With r²SCAN+rVV10 with HSE06 band edges, we obtain for R-3m PdCoO<sub>2</sub>(0001)/Fm-3m K<sub>2</sub>Te(110), fit 3 (remark: this method failed a lab check: a barrier's change between two metals on one substrate) an n-type SBH of 1.99 eV and a p-type SBH of 0.796 eV. With r²SCAN+rVV10 with HSE06 band edges, we obtain for BiOCl(001) (matlockite structure) covered by Ir(001) an n-type SBH of 0.19 eV. Calculations on a Lu<sub>3</sub>Si<sub>5</sub> contact on 4H-SiC(0001) with r²SCAN with HSE06 band edges (remark: this method failed its lab check) yield an n-type SBH of 1.20 eV and a p-type SBH of 1.94 eV. With r²SCAN+rVV10 with HSE06 band edges, we obtain for Im-3m Ta(110)/Fm-3m LaP(100) (remark: this method failed a lab check: a barrier's change between two metals on one substrate) an n-type SBH of -0.52 eV and a p-type SBH of 0.60 eV. Calculations on R-3c Zr<sub>3</sub>O(10-11)/Pnma GeSe(001) with r²SCAN+rVV10 with HSE06 band edges (remark: this method failed a lab check: a barrier's change between two metals on one substrate) yield an n-type SBH of 0.80 eV and a p-type SBH of 0.53 eV. With r²SCAN+rVV10 with HSE06 band edges, we obtain for P6<sub>3</sub>/mmc La(0001)/P6<sub>3</sub>/mmc WSe<sub>2</sub>(0001) (remark: this method failed a lab check: a barrier's change between two metals on one substrate) an n-type SBH of 0.44 eV and a p-type SBH of 0.97 eV. Calculations on P4/nmm ZrSiS(001) on Imma Zn2SnO4(100) [spinel (110)] with r²SCAN+rVV10 with HSE06 band edges (remark: this method failed a lab check: a barrier's change between two metals on one substrate) yield an n-type SBH of 0.439 eV and a p-type SBH of 2.38 eV. Calculations on single-layer WSSe (S side down) on a Ni(111) electrode with r²SCAN+rVV10 with HSE06 band edges (remark: this method failed a lab check: a barrier's change between two contacts, against spectra) yield an n-type SBH of 0.717 eV and a p-type SBH of 1.213 eV. Calculations on P-6m2 MoP(10-10) on Pnma BeAl2O4(010) with r²SCAN+rVV10 with HSE06 band edges (remark: this method failed a lab check: a barrier's change between two metals on one substrate) yield an n-type SBH of 3.64 eV and a p-type SBH of 4.77 eV. Calculations on P-6m2 MoP(10-10)/Pa-3 MgSe<sub>2</sub>(100) with r²SCAN+rVV10 with HSE06 band edges (remark: this method failed a lab check: a barrier's change between two metals on one substrate) yield an n-type SBH of 1.33 eV and a p-type SBH of 1.33 eV. Calculations on Fddd TiSi2(111) on Pnma SnS(100) with r²SCAN+rVV10 with HSE06 band edges (remark: this method failed a lab check: a barrier's change between two metals on one substrate) yield an n-type SBH of 0.72 eV and a p-type SBH of 0.50 eV. With r²SCAN+rVV10 with HSE06 band edges, we obtain for Ta(110) on CaF2(111) (fluorite structure) an n-type SBH of 3.18 eV. Calculations on P63/mmc Cd(10-10) on C2/c SrGa4O7(100) with r²SCAN+rVV10 with HSE06 band edges (remark: this method failed a lab check: a barrier's change between two metals on one substrate) yield an n-type SBH of 1.28 eV and a p-type SBH of 3.09 eV. With r²SCAN+rVV10 with HSE06 band edges, we obtain for Pm-3n W(100)/P2/c InTaO<sub>4</sub>(010) (remark: this method failed a lab check: a barrier's change between two metals on one substrate) an n-type SBH of 1.56 eV and a p-type SBH of 3.80 eV. With r²SCAN with HSE06 band edges, we obtain for an Er<sub>3</sub>Si<sub>5</sub> contact on Si(110), with segregated C (remark: this method failed its lab check; 4f levels left out) an n-type SBH of 0.37 eV and a p-type SBH of 0.75 eV. With r²SCAN with hybrid band edges, we obtain for a-Al<sub>0.9</sub>Hf<sub>0.1</sub>O<sub>1.55</sub> on a single-layer MoS<sub>2</sub> substrate (remark: a learned potential made the glass; this method failed its lab check) a conduction-band offset ΔE<sub>c</sub> (Al<sub>0.9</sub>Hf<sub>0.1</sub>O<sub>1.55</sub> relative to MoS<sub>2</sub>) of 2.239 eV and a valence-band offset ΔE<sub>v</sub> (barrier for holes) of 2.779 eV.